r2SCAN meta-GGA run on Cu5Ag4 in No. 139 finished: r2SCAN-calculated adhesion work W_adh at the interface with MgO(001) = 0.59 J/m^2